DFT results

Crystal  Symmetry  Functional  Remark  Result
PbInAlF6  P312  rMS-RPBEl  doubtful: it relaxed to a cell whose proportions differ from the given one's by over 8%  conventional cell volume (Z = 1) 178.8 Å³
Y3Ag5  P-62m  DFT-r2SCAN  -  cell volume V (Z = 1) 182.6 Å³; volume per atom 22.82 Å³
Fe2Pd8Co  C2/m  MACE-MPA-0 (machine-learned potential)  -  volume of the conventional unit cell (Z = 2) 321.7 Å³; volume per atom 14.62 Å³
Ag2InGaO4  P-3m1  DFT-HSE06  -  conventional cell volume 107.2 Å³; number of formula units Z 1
Fe2Co3Ni3  Pmmm  PET-OMat-S (machine-learned potential)  -  unit cell volume (Z = 1) 87.92 Å³; volume per atom 10.99 Å³
BaAuBi  P63/mmc  r2SCAN+rVV10  -  unit cell volume (6 atoms) 193.4 Å³
SbCoF6  R-3  PET-OMat-S (machine-learned potential)  -  unit cell volume (hexagonal axes, Z = 3) 382.5 Å³
LiSmTe2  R-3m  DFT-r2SCAN  -  conventional cell volume (hexagonal axes) 364.6 Å³; number of atoms in the cell 12; volume per atom 30.38 Å³
Zn2SnO4(CO2)  R-3m  r2SCAN+rVV10  -  unit-cell volume (hexagonal axes, Z = 3) 401.4 Å³
Mg2Zn4Se5Te  Cm  DFT-PBEsol  -  unit cell volume (Z = 2) 589.5 Å³
Ag3Ga  Pm-3m  PET-OMat-S (machine-learned potential)  -  unit cell volume (4 atoms) 70.10 Å³
GaAl3PAs3  R3m  PET-OMAD-S (machine-learned potential)  -  cell volume (hexagonal axes) 532.9 Å³; number of atoms in the cell 24
rutile NbO2  P42/mnm  DFT-PBEsol  -  unit cell volume (6 atoms) 69.93 Å³; volume per atom 11.65 Å³
KCuFe2Cl8  P-3  r2SCAN+U+rVV10  -  conventional cell volume 290.6 Å³; number of atoms in the cell 12
NbSn2S5Se  P3m1  r2SCAN+D3(BJ)  -  cell volume V 200.4 Å³; number of atoms in the cell 9
La2AgSi  Fm-3m  r2SCAN+D3(BJ)  -  volume of the conventional unit cell (Z = 4) 417.4 Å³; volume per atom 26.09 Å³
ordered Sn0.5Ge0.5  C2/m  DFT-PBEsol  -  volume of the conventional unit cell 180.1 Å³; number of atoms in the cell 8
YbNi4Zn  F-43m  DFT-r2SCAN  doubtful  unit cell volume (Z = 4) 309.4 Å³
Ag3Al5  Cm  DFT-r2SCAN  -  cell volume 261.3 Å³; number of atoms in the cell 16; volume per atom 16.33 Å³
KBaBi6  Fm-3m  DFT-r2SCAN  -  volume of the conventional unit cell 1060 Å³; number of atoms in the cell 32; volume per atom 33.14 Å³
Ca2P  Pnnm  WC  -  unit-cell volume 186.5 Å³; number of formula units Z 2; volume per atom 31.08 Å³
ordered AgAlSe1.5S0.5  C2  PET-OMAD-S (machine-learned potential)  -  cell volume V (16 atoms) 369.3 Å³
Mn3Pd3Pt2Ni2  P4mm  PET-OMat-S (machine-learned potential)  -  volume of the conventional unit cell (Z = 1) 140.6 Å³
BiSb3Te6  Pm  PET-MAD-S 1.6+D3(BJ) (machine-learned potential)  -  unit cell volume 334.4 Å³; number of formula units Z 1; volume per atom 33.44 Å³
Hf3Ti3Ge2B  P-62m  DFT-r2SCAN  -  volume of the conventional unit cell 148.7 Å³; number of atoms in the cell 9
Heusler Mn2VAl  Fm-3m  optB86b-vdW  -  volume of the conventional unit cell (Z = 4) 192.3 Å³; volume per atom 12.02 Å³
FeIr5  Cmmm  DFT-r2SCAN  -  unit cell volume 167.8 Å³; number of formula units Z 2
C14 WFe2  -  DFT-r2SCAN  -  unit-cell volume (Z = 4) 154.8 Å³; volume per atom 12.90 Å³
InGaAlSbAs2  Pm  DFT-r2SCAN  -  cell volume V 320.6 Å³; number of atoms in the cell 12
Ta5Nb2  I4/mmm  DFT-r2SCAN  -  unit-cell volume 252.4 Å³; number of formula units Z 2
WC-type WN  -  DFT-PBE  -  conventional cell volume 20.69 Å³; number of atoms in the cell 2
La6Fe13Al  I4/mcm  DFT-r2SCAN  -  conventional cell volume 1596 Å³; number of formula units Z 4; volume per atom 19.95 Å³